Simulation summary

DFT (PBEsol) gives monoclinic NbCrW4CN5 [Pm, #6] (remark: another spin order may be lower) a net moment per formula unit of 2.04 μB.
DFT (PBE) gives tetragonal Ni4Co4CN [P4/mmm, #123] (remark: another spin order may be lower) a magnetic moment of 8.0 μB per formula unit.
optB88-vdW predicts that orthorhombic SbICl2 [Immm, #71] has a magnetic moment per formula unit of 0.00 μB.
r2SCAN meta-GGA gives L12 VPt3 a total magnetic moment per formula unit of 1.40 Bohr magnetons.
r2SCAN meta-GGA gives Pb3SnSiS7 [P63] a total magnetic moment per formula unit of 0.00 Bohr magnetons.
r2SCAN meta-GGA gives orthorhombic La2Zn2O5 [Pnma, #62] a net moment per formula unit of 0.00 μB.
r2SCAN meta-GGA gives LiSr6Tl [I4/mmm] a total magnetic moment per formula unit of 0.00 Bohr magnetons.
r2SCAN meta-GGA predicts that hexagonal Ca2HfO3 [P6_3/mmc, #194] has a magnetic moment of 0.00 μB per formula unit.
r2SCAN meta-GGA predicts that monoclinic Co3PdO6 [P2/m, #10] has a net magnetic moment of 0.00 μB per formula unit.
r2SCAN+rVV10 gives orthorhombic MgCdSe2 [Pna2_1, #33] a magnetic moment per formula unit of 0.00 μB.
r2SCAN meta-GGA predicts that trigonal Ca6Lu2O9 [P-3m1, #164] has a magnetic moment of 0.00 μB/formula unit.
r2SCAN+rVV10 gives monoclinic Bi2SiS5 [C2/c, #15] a total magnetic moment of 0.00 μB/formula unit.
r2SCAN meta-GGA gives monoclinic Ag2CoGe2Te5 [Cm, #8] a magnetic moment of 0.00 μB/formula unit.
rev-vdW-DF2 predicts that triclinic MnSb2F12 [P-1, #2] (remark: other calculations of this phase find no net moment) has a total spin moment of 5.00 μB per formula unit.
r2SCAN meta-GGA gives amblygonite (LiAl(PO4)F) a magnetic moment of 0.00 μB per formula unit.
DFT (PBE) predicts that hexagonal Zr5Sn3C [P6_3/mcm, #193] has a total magnetic moment of 0.00 μB per formula unit.